Simulation summary

Compound  Symmetry  Case  Functional  Remark  a-axis κ_ph within one 100 nm crystallite [W/(m·K)]  Intragranular κ_lat along the b axis (grain size 100 nm) [W/(m·K)]  Lattice thermal conductivity along the c axis within a single 100 nm grain [W/(m·K)]
bismuth selenide  P2_1/m  absolute temperature 300 K  r2SCAN+rVV10  -  0.48  1.1  0.55
Mg4Te3S  Pmn21  at 300 K  r2SCAN+rVV10  -  3.1  2.7  3.4
PdSeO3  C2/m  at 300 K  r2SCAN+rVV10  -  2.5  6.1  1.6
CaTaWO6  P4_2nm  absolute temperature 300 K  r2SCAN+U  -  5.0  5.0  3.5
EuGa2Si2O8  P-3  at 600 K  r2SCAN meta-GGA  -  1.4  1.4  1.1
NASICON-type CsHf2(PO4)3  -  absolute temperature 600 K  r2SCAN meta-GGA  -  1.1  1.1  1.2
CuGePS  R3m  absolute temperature 300 K  r2SCAN meta-GGA  -  8.8  8.8  6.2
K3Cu3As2  R-3m  absolute temperature 300 K  r2SCAN meta-GGA  -  0.61  0.61  0.52
Li2SeO4  R-3  at 600 K  r2SCAN meta-GGA  -  1.6  1.6  2.4
BaY2Te4  Pnma  absolute temperature 600 K  r2SCAN+rVV10  -  0.57  1.2  0.66
SrNiPuO6  C2/c  absolute temperature 300 K  r2SCAN+U  -  3.8  3.6  2.2
tantalum oxytribromide  C2/m  absolute temperature 300 K  r2SCAN+rVV10  -  0.44  7.0  0.39
BaP3  C2/m  absolute temperature 600 K  r2SCAN+rVV10  -  1.0  0.94  1.3
CaTiTeO6  P-31c  at 300 K  r2SCAN meta-GGA  -  5.8  5.8  2.9
La2Hf2O5S2  I4/mmm  absolute temperature 600 K  r2SCAN meta-GGA  -  4.4  4.4  1.5
CaBi4Si3O13  P63  at 300 K  r2SCAN meta-GGA  -  1.0  1.0  0.92
Ti2Se  Pnma  absolute temperature 600 K  r2SCAN meta-GGA  metallic, and in good metals electrons carry most of the heat; the lattice part leaves out scattering by electrons, so may be too high  2.3  4.4  2.8
SrMoN3  P1  absolute temperature 600 K  r2SCAN meta-GGA  -  2.7  1.8  1.7
Li2PdP2O7  Imma  absolute temperature 300 K  r2SCAN meta-GGA  -  3.2  5.0  2.2
lithium tungstate(IV)  -  absolute temperature 300 K  r2SCAN meta-GGA  -  3.0  2.5  4.6
GeAs2O7  P-1  at 600 K  r2SCAN meta-GGA  -  3.7  2.6  2.3
VFe4AlSi2  R-3m  absolute temperature 300 K  r2SCAN meta-GGA  -  34  34  31
Ca3Mn2Ge3O12  I41/a  at 600 K  r2SCAN+U  -  2.0  2.0  1.8
Sm2TiO5  Pnma  absolute temperature 300 K  r2SCAN meta-GGA  -  2.9  5.9  2.8